First-principles data

## VNi₃Si₂ (P-6m2)
DFT-r2SCAN results
cell volume V: 68.89 Å³
number of atoms in the cell: 6

## LiAu3 (I4/mmm)
DFT-PBE results
unit cell volume (Z = 2): 134.7 Å³
volume per atom: 16.84 Å³